Cu5AgP (P4/mmm), sheared by +2.25% between the [110] and [001] axes
functional: DFT-PBEsol
density of electronic states g(E) within roughly 0.2 eV on either side of the Fermi level: 0.339 states/eV per atom
total energy per atom referenced to zero strain: 0.819 meV per atom
shearing stress: 0.995 GPa